{"compound": "Cu1 Li1 S4 Si1 Zn1(230) slab", "space_group": "Pc", "method": "DFT-r2SCAN", "remark": "perhaps lowered by a distortion", "surface energy γ [J/m2]": 0.42}
{"compound": "Ba3In2MoO9", "space_group": "P-3m1", "method": "DFT-r2SCAN", "wavenumber of the highest-lying longitudinal polar phonon [1/cm]": 754}
{"compound": "Ga1 In5 N6", "space_group": "P3m1", "method": "DFT-r2SCAN", "lowest optical phonon frequency at Γ (imaginary shown as negative) [1/cm]": 49.01, "κ_l,avg (300 K) [W/mK]": 50.19, "in-plane (⊥ c) lattice thermal conductivity at room temperature [W/mK]": 56.61, "Tr(κ_L)/3 at room temperature with zero isotopic mass variance [W/mK]": 50.89}
{"compound": "ordered Cd0.5Hg0.5O", "space_group": "Pmma", "system": "(1+1) SL", "method": "mBEEF", "average DOS within approximately ±0.4 eV of the Fermi level [states/eV per atom]": 0.152}
{"compound": "Ir3 Sb4 Sr2", "space_group": "Fmmm", "system": "Mössbauer signal from 121Sb nuclei", "method": "DFT-r2SCAN", "Sb IS vs. InSb [mm/s]": -0.38, "Sb quadrupole interaction eQV_zz [mm/s]": 9.24, "zz component of the Sb electric-field-gradient tensor in its principal axis system [×10²¹ V/m²]": -21.1, "quadrupole asymmetry parameter for antimony": 0.15}
{"compound": "F9 Pd1 Pt2", "space_group": "C2", "method": "DFT-r2SCAN", "number of 4d electrons per palladium atom in filled states": 8.6, "DOS-weighted average of E − E_VBM over occupied Pd 4d states [eV]": -1.26, "number of 5d electrons per platinum atom in filled states": 7.5, "DOS-weighted average of E − E_VBM over occupied Pt 5d states [eV]": -4.64, "number of 2p electrons per fluorine atom in filled states": 5.5, "DOS-weighted average of E − E_VBM over occupied F 2p states [eV]": -5.54}
{"compound": "LaBN2", "space_group": "P-1", "method": "DFT-r2SCAN", "remark": "without LO-TO splitting", "ω_max(Γ) [1/cm]": 1215}
{"compound": "Ag1 F5 Sn1", "space_group": "C2/c", "method": "DFT-r2SCAN", "remark": "has imaginary modes", "ε_s": 6.1}
{"compound": "amorphous germanium-silicon-selenium (50 at.% Ge, 14 at.% Si and 36 at.% Se)", "method": "r2SCAN+rVV10", "remark": "a learned potential made the glass; this method failed its lab check; its conductivities tend to be low", "Allen-Feldman thermal conductivity at 100 K [W/mK]": 0.205, "Allen-Feldman thermal conductivity at 150 K [W/mK]": 0.223, "Allen-Feldman thermal conductivity at 200 K [W/mK]": 0.232, "Allen-Feldman thermal conductivity at 250 K [W/mK]": 0.236, "Allen-Feldman thermal conductivity at 400 K [W/mK]": 0.240, "Allen-Feldman thermal conductivity at 500 K [W/mK]": 0.242}
{"compound": "Al2 Ga1 In5 O12", "space_group": "P1", "system": "biaxial ε_∥ = +3%, (100) plane", "method": "DFT-r2SCAN", "strain-induced change in total energy [meV per atom]": 15.43, "direction-averaged in-plane stress σ_ip (positive for tension) [GPa]": 6.824}
{"compound": "Co7Ge2", "space_group": "C2/m", "system": "double counting: fixed, bands: r2scan, kelvin: 600", "method": "r2SCAN+DMFT at 600 K with a fixed double counting, paramagnetic", "charge gap of the paramagnetic DMFT solution [eV]": 0.0, "maximum persistent local magnetic moment along one axis in the paramagnetic state (DMFT) [Bohr magnetons]": 0.79, "max. local √⟨m_z²⟩ (DMFT) [Bohr magnetons]": 1.55}
{"compound": "La4Rh2Pd5", "space_group": "P2/m", "method": "DFT-r2SCAN", "average Bader volume per La atom [Å3]": 20.9, "average Bader volume per Rh atom [Å3]": 22.0, "average Bader volume per Pd atom [Å3]": 22.6}